Simulation summary

Crystal; Space group; Theory; Remark; Result
Ga3InP3As; P3m1; PET-OMat-S (machine-learned potential); -; "volume of the unit cell 183.8 Å³; number of formula units Z 1"
CuAgPS4; I-4; DFT-PBEsol; -; "conventional cell volume 291.4 Å³; number of formula units Z 2"
Ni2HfSi2; I4/mmm; HSEsol; -; "unit cell volume 130.7 Å³; number of atoms in the cell 10"
AlGe; Imm2; DFT-r2SCAN; -; "volume of the conventional unit cell 86.56 Å³; number of formula units Z 2"
Lu5Si3; P63/mcm; DFT-r2SCAN; -; "unit cell volume 357.9 Å³; number of atoms in the cell 16"
ordered Ga0.875Al0.125P; F-43m; DFT-HSE06; -; "conventional cell volume 1306 Å³; number of atoms in the cell 64"
Mo3O5; C2/c; DFT-HSE06; -; unit cell volume (Z = 4) 352.6 Å³
Ga3Co4Ru; P4/mmm; PET-OMat-S (machine-learned potential); -; "cell volume 96.49 Å³; number of atoms in the cell 8; volume per atom 12.06 Å³"
TlAlSSe; Pm; PET-MAD-S 1.6+D3(BJ) (machine-learned potential); -; conventional cell volume (Z = 2) 210.4 Å³
Cr4OF11; P-1; r²SCAN+U; -; "unit cell volume (32 atoms) 366.1 Å³; volume per atom 11.44 Å³"
SnZrO4; I4_1/amd; DFT (LDA); -; "unit-cell volume 302.9 Å³; number of formula units Z 4"
half-Heusler BiPtLu; -; DFT-PBEsol; -; "volume of the unit cell 284.9 Å³; number of formula units Z 4"
CrAl2Y6N3; C2/m; HSEsol; not the ground state; unit-cell volume (24 atoms) 473.9 Å³
GaEuLi2F7; Imma; PBE+U; -; cell volume V (44 atoms) 559.7 Å³
AgAu2Sb2; I4/mmm; DFT-PBEsol; -; "conventional cell volume 221.6 Å³; number of atoms in the cell 10"
Sn2CdSe2Te; P3m1; BEEF-vdW; -; "cell volume (Z = 1) 177.2 Å³; volume per atom 29.53 Å³"
TiHfPbCaO6; I-4; DFT-PBE; -; "unit cell volume 257.1 Å³; number of atoms in the cell 20"
hexagonal ZnS; -; AM05; -; "volume of the conventional unit cell 77.52 Å³; number of formula units Z 2; volume per atom 19.38 Å³"
BaCd2; P6/mmm; DFT-r2SCAN; doubtful: it relaxed to a cell whose proportions differ from the given one's by over 8%; volume of the unit cell (Z = 1) 101.2 Å³
ZnMgF4; P-42_1m; SevenNet-0+D3(BJ) (machine-learned potential); -; "unit cell volume 138.3 Å³; number of formula units Z 2"
Pu2SrCs2O7; Aem2; r²SCAN+U; -; "unit cell volume (48 atoms) 881.3 Å³; volume per atom 18.36 Å³"
C12H16O3S; P21; r²SCAN+rVV10; -; cell volume (Z = 2) 556.8 Å³
RaCs2Br4; I-42d; r²SCAN+rVV10; -; unit-cell volume (28 atoms) 1102 Å³
SnGe2SeTe2; P3m1; PET-OMat-S (machine-learned potential); -; "unit cell volume 171.1 Å³; number of formula units Z 1; volume per atom 28.52 Å³"